Calculations on Cd2SSe (Pmm2) with PET-MAD-S 1.6+D3(BJ) (machine-learned potential) yield a unit cell volume of 319.2 Å³ and a number of atoms in the cell of 12. Calculations on LaHBr2 (R3m) with r2SCAN+D3(BJ) yield a unit cell volume (hexagonal axes, Z = 3) of 306.6 Å³. Calculations on t-hafnium(IV) oxide with PET-OMat-S+D3(BJ) (machine-learned potential) yield a unit cell volume (Z = 2) of 66.16 Å³. With DFT-PBEsol, we obtain for GaNbZrC (P63mc) a unit cell volume of 121.9 Å³ and a number of formula units Z of 2. With r2SCAN+rVV10+SOC, we obtain for PbZnPt3Sb (Amm2) a unit cell volume (24 atoms) of 464.9 Å³ and a volume per atom of 19.37 Å³. With PET-MAD-S 1.6 (machine-learned potential), we obtain for Pd4Y3Sr (Cm) a unit cell volume (16 atoms) of 373.7 Å³. With DFT-PBEsol, we obtain for ZnPtLa2 (Amm2) a unit cell volume of 201.4 Å³ and a number of atoms in the cell of 8. Calculations on Tc4Mo3Ge (Im-3m) with DFT-PBEsol yield a unit cell volume of 231.4 Å³, a number of atoms in the cell of 16 and a volume per atom of 14.46 Å³. With PBEsol+D3(BJ), we obtain for SbBr3 (antimony(III) bromide) (P-1) (remark: doubtful) a unit cell volume (8 atoms) of 237.8 Å³. Calculations on GaInZrTa (P4mm) with DFT-HSE06 yield a unit cell volume (4 atoms) of 75.70 Å³. Calculations on Bi2LiNaO4 (C2) with DFT-r2SCAN yield a unit cell volume of 249.9 Å³ and a number of atoms in the cell of 16. Calculations on Ge5Si3 (R3m) with HSEsol yield a unit cell volume (hexagonal axes) of 511.1 Å³ and a number of formula units Z of 3.